DFT results

- orthorhombic In2VCl5 in No. 44: r2SCAN+U+rVV10 hole mass within layers 1.6 m_e, hole density of states mass 0.72 m_e, effective density of valence states at 300 K 1.5e+19 per cm³, distance to the next valence band of its spin 0.33 eV, distance to the valence top of the other spin 0.59 eV